DFT results

rhombohedral Ti₂Mo₅ (R-3m) was studied in PET-MAD-S 1.6 (machine-learned potential), where its cell volume (hexagonal axes) equals 330.9 Å³ and its number of formula units Z equals 3.

LuCo5P3 (Pnma) was studied in DFT-r2SCAN, where its cell volume (36 atoms) equals 424.1 Å³ and its volume per atom equals 11.78 Å³.

cubic PbCuBS₃ (P2₁3) was studied in r2SCAN+rVV10, where its cell volume equals 524.6 Å³ and its number of formula units Z equals 4.

Within DFT-r2SCAN, Na5InS4 (P21) is found to have a cell volume (20 atoms) of 478.0 Å³.

orthorhombic TiNi₃Au₂ (Cmmm) was studied in r2SCAN+rVV10, where its cell volume equals 159.7 Å³, its number of atoms in the cell equals 12 and its volume per atom equals 13.31 Å³.

beta-Zr₂N₂S was studied in DFT-r2SCAN, where its cell volume (10 atoms) equals 145.9 Å³.

ScB12 (Fm-3m) was studied in HISS, where its cell volume equals 397.2 Å³ and its number of atoms in the cell equals 52.

MgCdSi2Sb4 (I-4) was studied in mBEEF, where its cell volume equals 480.6 Å³ and its number of formula units Z equals 2.

TbNi4Au (F-43m) was studied in DFT-r2SCAN, where its cell volume equals 331.9 Å³ and its number of formula units Z equals 4.

Within PET-OMAD-S (machine-learned potential), AuSn4Sb (C2/c) is found to have a cell volume (Z = 4) of 617.8 Å³.

monoclinic Li₂Ca₆Fe₂N₅ (C2/m) was studied in DFT-r2SCAN, where its cell volume (30 atoms) equals 511.5 Å³ and its volume per atom equals 17.05 Å³.

rhombohedral Ni₃In₄Ga (R-3m) was studied in DFT-r2SCAN, where its cell volume (hexagonal axes) equals 418.8 Å³, its number of atoms in the cell equals 24 and its volume per atom equals 17.45 Å³.

Within DFT-PBEsol, tetragonal TaPtGe (P4/nmm) is found to have a cell volume of 100.1 Å³, a number of atoms in the cell of 6 and a volume per atom of 16.68 Å³.

Nb2TeSe3I4 (P-1) was studied in r2SCAN+rVV10, where its cell volume (Z = 2) equals 619.0 Å³.

Within DFT-r2SCAN, monoclinic BaSn(PO₄)₂ (C2/m) is found to have a cell volume of 340.8 Å³, a number of formula units Z of 2 and a volume per atom of 14.20 Å³.

Within rVV10, trigonal MnTeF (P3m1) (remark: not the ground state) is found to have a cell volume of 61.19 Å³ and a number of formula units Z of 1.

Within r2SCAN+rVV10, KNaHgBr4 (P21/m) is found to have a cell volume of 444.2 Å³ and a number of atoms in the cell of 14.

Within DFT (LDA), rhombohedral CsAsF₆ (cesium hexafluoroarsenate) (R-3) is found to have a cell volume (hexagonal axes) of 361.6 Å³ and a number of formula units Z of 3.

BeZn2Te3 (P3m1) was studied in LDA+U, where its cell volume equals 151.3 Å³, its number of atoms in the cell equals 6 and its volume per atom equals 25.22 Å³.

Within PET-MAD-S 1.6 (machine-learned potential), monoclinic Sn₄GeS₃Te₂ (Cm) (remark: doubtful: it relaxed to a cell whose proportions differ from the given one's by over 8%) is found to have a cell volume of 554.0 Å³, a number of formula units Z of 2 and a volume per atom of 27.70 Å³.

Li2MgVO4 (P2/m) was studied in r2SCAN+U, where its cell volume equals 70.48 Å³ and its number of atoms in the cell equals 8.

hexagonal diiron phosphide was studied in DFT-r2SCAN, where its cell volume equals 98.55 Å³ and its number of atoms in the cell equals 9.

Within BEEF-vdW, ErScNi (Pm) is found to have a cell volume (Z = 4) of 250.2 Å³.

Within DFT-PBEsol, tetragonal CaC₄O₄ (calcium squarate) (I4₁/amd) is found to have a cell volume of 484.7 Å³ and a number of atoms in the cell of 36.

VIr3In2 (P4/mmm) was studied in DFT-r2SCAN, where its cell volume (Z = 1) equals 95.04 Å³.

Within PET-OMAD-S (machine-learned potential), monoclinic ordered In₀.₇₅Al₀.₂₅P₀.₇₅As₀.₂₅ (Cm) is found to have a cell volume of 394.6 Å³ and a number of atoms in the cell of 16.

hexagonal FeBi (P6₃/mmc) was studied in r2SCAN+rVV10, where its cell volume (4 atoms) equals 84.52 Å³.

Within r2SCAN+U, triclinic Fe₂O(PO₄) (P-1) is found to have a cell volume of 180.0 Å³, a number of formula units Z of 2 and a volume per atom of 11.25 Å³.

tetragonal ordered Sn₀.₇₅Si₀.₂₅ (P-4m2) was studied in SevenNet-0 (machine-learned potential), where its cell volume (4 atoms) equals 126.9 Å³ and its volume per atom equals 31.73 Å³.

trigonal B₃N₂P (P3m1) was studied in GFN1-xTB (tight binding), where its cell volume equals 47.08 Å³ and its number of atoms in the cell equals 6.

orthorhombic MgIrSi (Pnma) was studied in DFT-PBEsol, where its cell volume (Z = 4) equals 183.2 Å³ and its volume per atom equals 15.27 Å³.

Within r2SCAN+U, Ac2CuO4 (P4/nmm) is found to have a cell volume (14 atoms) of 213.6 Å³.